DFT results

Compound	Space group	Case	experiment	Theory	Remark	Result
Ag$_3$Bi$_2$ intermetallic	C2/m	-	-	MACE-MPA-0 (machine-learned potential)	-	volume 24 Å³/atom
FrNiO$_8$Se$_2$	P$\bar{1}$	-	-	r2SCAN+U	-	energy of formation -1.0 eV/atom
yttrium cobalt boride (YCo$_4$B)	P6/mmm	-	saturation moment per atom = 0.442 μB (CeCo4B type, 4.2 K); YCo4B (phase not stated): magnetic anisotropy constant = -0.764 MJ/m³ (6 K, K1)	r2SCAN + SOC	-	magnetic anisotropy constant 0.36 MJ/m³; magnetic anisotropy energy 0.042 meV per magnetic atom; magnetic anisotropy field 1.3 T; magnetic hardness parameter 0.94; bound on the energy product 103 kJ/m³; spin magnetisation 0.72 T
CSi$_5$Sn$_2$	Cmm2	-	-	DFT (PBEsol)	-	energy of formation 0.3 eV/atom
strontium indium arsenide (SrIn$_2$As$_2$)	R$\bar{3}$m	-	-	DFT (r2SCAN)	-	energy of formation -0.8 eV/atom
Al$_2$S$_3$SeZn	Cm	-	-	hybrid DFT (HSE06)	doubtful: it includes the strain energy of another functional's geometry	energy of mixing from ZnAl2Se4 and ZnAl2S4 in the P-42m structure 4.664 meV/atom
B$_3$LaO$_{10}$Sr$_4$	Cm	-	-	DFT (r2SCAN)	-	shear modulus 33 GPa; Young's modulus 87 GPa
AgInSiTe$_4$	I$\bar{4}$	-	-	hybrid DFT (HSE06)	-	calculated band gap 1.9 eV
rubidium zinc cobalt fluoride (Rb$_2$ZnCoF$_6$)	Fm$\bar{3}$m	-	-	r2SCAN+U	-	field gradient Vzz (F) 9.81 ×10²¹ V/m²; field gradient's asymmetry (F) 0.07
Rb3KNa2Bi2	P3m1	-	-	r2SCAN+rVV10	-	electron mass (in the ab plane) 0.10 m_e; electron mass (along c) 0.15 m_e
GeTe$_4$Y$_5$	I4/m	-	-	r2SCAN+rVV10	-	elastic constant (C11) 139 GPa; elastic constant (C12) 37.8 GPa; elastic constant (C13) 19.4 GPa; elastic constant (C33) 169 GPa; elastic constant (C44) 24.3 GPa; elastic constant (C66) 34.9 GPa
C$_4$CuGaN$_4$	P$\bar{4}$3m	-	-	DFT (PBEsol)	-	volume 19 Å³/atom
tantalum tungsten titanium carbide (Ta$_4$WTiC$_6$)	P3m1	Zr substitutional on Ta (site 2 of 4), substitution level 1/16	-	hybrid DFT (HSE06)	-	density of states within about 0.4 eV of the Fermi level 0.250 states/eV per atom
Cu2V6O15	P-1	-	-	r2SCAN+U	-	mean Bader basin volume (Cu) 13.5 Å³; mean Bader basin volume (V) 6.8 Å³; mean Bader basin volume (O) 13.2 Å³
amorphous Si$_{0.3636}$N$_{0.1818}$O$_{0.4545}$	-	N antisite on the O site, arithmetic mean over sites	-	hybrid DFT (HSE06)	this method missed its lab check in oxides; a learned potential made the glass; HSE06 spreads holes too much in silica	vertical level above valence band (charge +1 to 0) 4.63 eV; vertical level below conduction band (charge +1 to 0) 0.90 eV; vertical level above valence band (charge 0 to -1) 3.24 eV; vertical level below conduction band (charge 0 to -1) 2.22 eV; vertical level above valence band (charge -1 to 0) 0.73 eV; vertical level below conduction band (charge -1 to 0) 4.73 eV
Sr2CoNpO6	P21/c	-	-	r2SCAN+U	-	calculated band gap 2.2 eV